formula; symmetry; system; theory; remark; result
SrAgNiF6; No. 14; -; r²SCAN+U; -; "electron effective mass at 20° from [101] 2.6 m0; electron m* (∥ b) 6.6 m0; electron effective mass at 3° from [10−1] 33 m0"
Rb2PdI2Cl2; Pmm2; -; r²SCAN+rVV10; -; "per-atom electron population of the occupied Cl(3p) states 5.6; centroid of the occupied Cl 3p PDOS (E_VBM = 0) -2.68 eV"
a-SnO2-SiO2-ZnO (molar ratio 66:27:7); -; -; r²SCAN+rVV10; a learned potential made the glass; "material density 5.271 g/cm^3; Young modulus 93.945 GPa; average number of nearest neighbors per cation 5.189; average bond length d_avg 1.968 Å; formation energy -2.013 eV per atom"
LiBa4Sb3O12; No. 229; -; r2SCAN; -; r2SCAN band gap without spin-orbit coupling 2.48 eV
Sr5Ga2 (001) surface; No. 15; 8.1 Å thick layer; PBEsol; -; average DOS within approximately ±0.2 eV of the Fermi level 1.220 states/eV per atom
Ti4V2Al3N3; No. 15; -; r2SCAN; -; "per-atom electron population of the occupied N(2p) states 4.1; mean energy of the filled nitrogen 2p states measured from the Fermi level -5.84 eV"
SrTiNb2O8; No. 12; -; HSE12s; -; theoretical Eg 4.84 eV
NbSi2N4; No. 194; -; r2SCAN; -; "D_calc 4.50 g/cm^3; atomisation energy per atom 6.14 eV per atom"
CrNi3; No. 123; platinum substituting for nickel (next to 12 Ni), substitution level 1/27; PBEsol; -; "unit-cell edge length a 2.440 Å; unit-cell edge length c 7.140 Å; avg. dopant–NN distance (12 neighbors) 2.512 Å; relative change in volume per atom 1.459 %"
W2Mn3Fe; No. 194; -; r2SCAN; -; volume 13.0 Å^3/atom
Bi2Co2O7; Fd-3m; -; r²SCAN+U; -; "Drude plasma frequency 0.45 eV; rms band velocity at the Fermi level 0.90 ×10⁵ m/s; electrical resistivity times electron MFP 322 ×10⁻¹⁶ Ω m²; spin polarization of the current -87 %"
Ag5Au; No. 189; -; r2SCAN; -; total DOS at the Fermi energy calculated with SOC 0.27 per eV per atom
Ba3Ge2Bi2; No. 71; -; r²SCAN+rVV10; -; "per-atom electron population of the occupied Bi(6s) states 1.8; mean energy of the filled bismuth 6s states measured from the Fermi level -10.81 eV; per-atom electron population of the occupied Bi(6p) states 4.2; mean energy of the filled bismuth 6p states measured from the Fermi level -2.18 eV"
RhAsS4; C2/m; -; r²SCAN+rVV10 shifted to the HSE06 gap; -; "refractive index n at 589 nm for polarisation normal to (100) 3.14; refractive index along the c axis at 589 nm 4.25; index of refraction along b at a wavelength of 589 nm 4.59"
Sc3ZrCu2; No. 99; -; r2SCAN; -; "NN Sc–Cu separation 2.79 Å; NN Zr–Cu separation 2.87 Å"
K2NaBP2; No. 12; -; r²SCAN+rVV10; -; "stiffness coefficient c11 27.5 GPa; stiffness coefficient c12 16.1 GPa; stiffness coefficient c13 20.2 GPa; stiffness coefficient c22 45.3 GPa; stiffness coefficient c23 13.7 GPa; stiffness coefficient c33 38.3 GPa"